Simulation summary

[r2SCAN] Co2YLaSi2 in P4mm, no. 99: formation energy = -0.66 eV per atom
[r²SCAN+D3(BJ)] Hf2ZrS3Se3 in P31m: formation energy = -1.72 eV per atom
[r²SCAN+rVV10] ZrCs2Br4F2 in C2/m, no. 12: formation energy = -2.50 eV per atom
[r²SCAN+rVV10] Zr4GeTe4 in C2/m, no. 12: formation energy = -1.04 eV per atom
[r2SCAN] MgCa7 in Fm-3m, no. 225: formation energy = 0.02 eV per atom
[MS-B86bl] CuRhAg4 in I422, no. 97 (remark: doubtful: it includes the strain energy of another functional's geometry): formation energy = 0.28 eV per atom
[r2SCAN] TiCu2Al in P4/mmm: formation energy = -0.24 eV per atom
[r2SCAN] chalcopyrite AlGaAs2: formation energy = -0.54 eV per atom
[r2SCAN] BaPdAg2 in Cmcm: formation energy = -0.31 eV per atom
[r2SCAN] Ni2Co3 in R-3m, no. 166: formation energy = 0.01 eV per atom
[r2SCAN] GaNiSc4 in P21/m, no. 11: formation energy = -0.39 eV per atom
[r2SCAN] alpha-cobalt(II) orthosilicate: formation energy = -1.92 eV per atom; vs experimental value: formation enthalpy = -1398.7 kJ/mol (orthorhombic, 298 K)
[PBE0] CdYCsSe3 in Cmcm, no. 63: formation energy = -1.57 eV per atom
[PET-OMat-S (machine-learned potential)] InGa2Al2P5 in R3m: formation energy = -0.45 eV per atom
[HSE06] Cd3Au4Zr2 in C2/m, no. 12: formation energy = -0.38 eV per atom
[r2SCAN] SnIr2Ge in Pmmn, no. 59: formation energy = -0.31 eV per atom
[r²SCAN+D3(BJ)] tungsten telluride in Pnma, no. 62: formation energy = -0.11 eV per atom; vs experimental value: WTe2 (Pmn21): formation enthalpy = -38 kJ/mol (single crystal, 298.15 K, fluorine combustion calorimetry)
[r2SCAN] Rb2Cd2(SO4)3 in P213: formation energy = -1.73 eV per atom
[LDA] Sr3Pb3N2Bi2 in P-6m2, 1 + 1 superlattice (remark: doubtful: it includes the strain energy of another functional's geometry): formation energy = -0.46 eV per atom
[PBEsol] HfAuNi4 in F-43m: formation energy = -0.47 eV per atom
[r²SCAN+rVV10] PaOI3 in C2/m, no. 12: formation energy = -1.89 eV per atom
[AM05] NbYS4 in I41/a, no. 88 (remark: doubtful: it includes the strain energy of another functional's geometry): formation energy = -1.16 eV per atom
[r²SCAN+rVV10] C5H5N2NaO4 in P-1, no. 2: formation energy = -0.43 eV per atom
[LDA] MnP-type chromium arsenide: formation energy = -0.21 eV per atom